vdW-DF2 run on CoPd4Zn (P4/mmm) (remark: another spin order may be lower) finished: net moment = 2.60 μB/formula unit
r2SCAN meta-GGA run on CoPt4 (No. 87) finished: net moment = 3.67 μB/formula unit
DFT-LDA run on CeSeH (No. 194) finished: net moment = 0.96 μB/formula unit
r2SCAN meta-GGA run on LaV47N24 (Cm) finished: net moment = 0.00 μB/formula unit
r2SCAN meta-GGA run on Ga2S3 (Imm2) finished: net moment = 0.00 μB/formula unit
r2SCAN meta-GGA run on TaRu2Ge (No. 139) (remark: the magnetic order is undecided) finished: net moment = 0.9 μB/formula unit
r²SCAN+rVV10 run on Co3Ce2P2N2 (No. 63) (remark: the magnetic order is undecided) finished: net moment = 0.66 μB/formula unit
r²SCAN+U run on Fe2Li3O5 (No. 1) finished: net moment = 0.00 μB/formula unit
DFT (PBEsol) run on CoMn (No. 123) (remark: other calculations of this phase find no net moment) finished: net moment = 0.75 μB/formula unit
r2SCAN meta-GGA run on VAsO4 (No. 2) finished: net moment = 0.00 μB/formula unit
DFT (PBE) run on Sn6Fe3La (No. 59) (remark: another spin order may be lower) finished: net moment = 2.18 μB/formula unit
SOGGA run on Sr2OsZnO6 (C2/m) (remark: another spin order may be lower) finished: net moment = 2.00 μB/formula unit